According to r²SCAN + SOC, MgMo<sub>3</sub>S<sub>4</sub> (P-1) (remark: The undoped crystal's own electrons and holes change the coefficient by 10 μV/K or more up to 10¹⁸ per cm³ at 900 K, and the second set's often at heavier doping and lower temperature too. Those values hang on the gap, and on giving electrons and holes the same relaxation time. r2SCAN usually makes a gap too narrow. HSE06 gives these bands a gap of 1.89 eV) has an undoped thermopower S at 900 K with relaxation time inversely proportional to the DOS of -392 μV K⁻¹. At the r²SCAN + SOC level, cubic WO<sub>3</sub> (remark: The undoped crystal's own electrons and holes change the coefficient by 10 μV/K or more up to 10¹⁸ per cm³ at 600 K and up to 10²⁰ at 900 K, and the second set's often at heavier doping and lower temperature too. Those values, of which some even have their sign reversed, hang on the gap, and on giving electrons and holes the same relaxation time. r2SCAN usually makes a gap too narrow. HSE06 gives these bands a gap of 1.51 eV) shows an undoped thermopower S at 600 K with relaxation time inversely proportional to the DOS of -593 μV K⁻¹ and an undoped thermopower S at 900 K with relaxation time inversely proportional to the DOS of -406 μV K⁻¹. According to HSE06 + SOC, beta-RuP<sub>4</sub> has an undoped thermopower S at 900 K with relaxation time inversely proportional to the DOS of -359 μV K⁻¹. According to r²SCAN + SOC, SrCaZnAsP (Cmc2<sub>1</sub>) (remark: The undoped crystal's own electrons and holes change the coefficient by 10 μV/K or more up to 10¹⁸ per cm³ at 900 K, and the second set's often at heavier doping and lower temperature too. Those values hang on the gap, and on giving electrons and holes the same relaxation time. r2SCAN usually makes a gap too narrow. HSE06 gives these bands a gap of 1.39 eV) has an undoped thermopower S at 600 K with relaxation time inversely proportional to the DOS of -419 μV K⁻¹ and an undoped thermopower S at 900 K with relaxation time inversely proportional to the DOS of -350 μV K⁻¹. According to r²SCAN + SOC, Cu<sub>3</sub>PSe<sub>3</sub>S (Cm) (remark: The undoped crystal's own electrons and holes change the coefficient by 10 μV/K or more up to 10¹⁹ per cm³ at 600 K and up to 10²⁰ at 900 K, and the second set's often at heavier doping and lower temperature too. Those values, of which some even have their sign reversed, hang on the gap, and on giving electrons and holes the same relaxation time. r2SCAN usually makes a gap too narrow. HSE06 gives these bands a gap of 1.10 eV) has an undoped thermopower S at 300 K with relaxation time inversely proportional to the DOS of -473 μV K⁻¹, an undoped thermopower S at 600 K with relaxation time inversely proportional to the DOS of -295 μV K⁻¹ and an undoped thermopower S at 900 K with relaxation time inversely proportional to the DOS of -207 μV K⁻¹. According to HSE06 + SOC, Zr<sub>2</sub>Pd<sub>2</sub>InSb (I-42d) has an undoped thermopower S at 300 K with relaxation time inversely proportional to the DOS of -628 μV K⁻¹, an undoped thermopower S at 600 K with relaxation time inversely proportional to the DOS of -396 μV K⁻¹ and an undoped thermopower S at 900 K with relaxation time inversely proportional to the DOS of -314 μV K⁻¹. According to HSE06 + SOC, NaGe<sub>3</sub>P<sub>3</sub> (Pmc2<sub>1</sub>) has an undoped thermopower S at 900 K with relaxation time inversely proportional to the DOS of -930 μV K⁻¹. According to HSE06 + SOC, ordered Mg<sub>0.25</sub>Cd<sub>0.75</sub>Te (P-43m) has an undoped thermopower S at 900 K with relaxation time inversely proportional to the DOS of -943 μV K⁻¹. At the r²SCAN + SOC level, CdP<sub>4</sub> (P2<sub>1</sub>/c) (remark: The undoped crystal's own electrons and holes change the coefficient by 10 μV/K or more up to 10¹⁹ per cm³ at 900 K, and the second set's often at heavier doping and lower temperature too. Those values hang on the gap, and on giving electrons and holes the same relaxation time. r2SCAN usually makes a gap too narrow. HSE06 gives these bands a gap of 1.03 eV) shows an undoped thermopower S at 300 K with relaxation time inversely proportional to the DOS of 894 μV K⁻¹, an undoped thermopower S at 600 K with relaxation time inversely proportional to the DOS of 452 μV K⁻¹ and an undoped thermopower S at 900 K with relaxation time inversely proportional to the DOS of 282 μV K⁻¹. According to r²SCAN + SOC, CaGa<sub>2</sub> (P6<sub>3</sub>/mmc) (remark: The undoped crystal's own electrons and holes change the coefficient by 10 μV/K or more up to 10²⁰ per cm³ at 300 K, up to 10²⁰ at 600 K and up to 10²¹ at 900 K, and the second set's often at heavier doping and lower temperature too. Those values, of which some even have their sign reversed, hang on the overlap, and on giving electrons and holes the same relaxation time. r2SCAN can close a real gap. HSE06 gives these bands no gap) has an undoped thermopower S at 300 K with relaxation time inversely proportional to the DOS of 3 μV K⁻¹, an undoped thermopower S at 600 K with relaxation time inversely proportional to the DOS of 6 μV K⁻¹ and an undoped thermopower S at 900 K with relaxation time inversely proportional to the DOS of 7 μV K⁻¹. At the HSE06 + SOC level, BaTe (Pm-3m) shows an undoped thermopower S at 900 K with relaxation time inversely proportional to the DOS of -207 μV K⁻¹. According to HSE06 + SOC, AuInSnS<sub>3</sub> (Cmcm) has an undoped thermopower S at 600 K with relaxation time inversely proportional to the DOS of 466 μV K⁻¹ and an undoped thermopower S at 900 K with relaxation time inversely proportional to the DOS of 332 μV K⁻¹. At the r²SCAN + SOC level, MgHg4Te5 (I-4m2) (remark: The undoped crystal's own electrons and holes change the coefficient by 10 μV/K or more up to 10¹⁹ per cm³ at 300 K, up to 10¹⁹ at 600 K and up to 10²⁰ at 900 K, and the second set's often at heavier doping and lower temperature too. Those values, of which some even have their sign reversed, hang on the gap, and on giving electrons and holes the same relaxation time. r2SCAN can close a real gap. HSE06 gives these bands a gap of 0.22 eV) shows an undoped thermopower S at 300 K with relaxation time inversely proportional to the DOS of -54 μV K⁻¹, an undoped thermopower S at 600 K with relaxation time inversely proportional to the DOS of -40 μV K⁻¹ and an undoped thermopower S at 900 K with relaxation time inversely proportional to the DOS of -35 μV K⁻¹. At the r²SCAN + SOC level, CuAl<sub>3</sub>As<sub>2</sub>Se<sub>2</sub> (P-4m2) (remark: The undoped crystal's own electrons and holes change the coefficient by 10 μV/K or more up to 10¹⁸ per cm³ at 900 K, and the second set's often at heavier doping and lower temperature too. Those values hang on the gap, and on giving electrons and holes the same relaxation time. r2SCAN usually makes a gap too narrow. HSE06 gives these bands a gap of 1.97 eV) shows an undoped thermopower S at 900 K with relaxation time inversely proportional to the DOS of -744 μV K⁻¹. At the r²SCAN + SOC level, AgCu<sub>2</sub>PS<sub>4</sub> (Pmn2<sub>1</sub>) shows an undoped thermopower S at 900 K with relaxation time inversely proportional to the DOS of -665 μV K⁻¹. According to r²SCAN + SOC, LiBa<sub>4</sub>CuO<sub>4</sub>(CO<sub>3</sub>)<sub>2</sub> (I-42m) (remark: The undoped crystal's own electrons and holes change the coefficient by 10 μV/K or more up to 10¹⁸ per cm³ at 900 K, and the second set's often at heavier doping and lower temperature too. Those values hang on the gap, and on giving electrons and holes the same relaxation time. r2SCAN usually makes a gap too narrow. HSE06 gives these bands a gap of 2.69 eV) has an undoped thermopower S at 900 K with relaxation time inversely proportional to the DOS of -60 μV K⁻¹. According to r²SCAN + SOC, BiP<sub>5</sub> (P2<sub>1</sub>/m) (remark: The undoped crystal's own electrons and holes change the coefficient by 10 μV/K or more up to 10²⁰ per cm³ at 300 K, up to 10²⁰ at 600 K and up to 10²⁰ at 900 K, and the second set's often at heavier doping and lower temperature too. Those values, of which some even have their sign reversed, hang on the overlap, and on giving electrons and holes the same relaxation time. r2SCAN can close a real gap. HSE06 gives these bands no gap) has an undoped thermopower S at 300 K with relaxation time inversely proportional to the DOS of 10 μV K⁻¹, an undoped thermopower S at 600 K with relaxation time inversely proportional to the DOS of 33 μV K⁻¹ and an undoped thermopower S at 900 K with relaxation time inversely proportional to the DOS of 47 μV K⁻¹.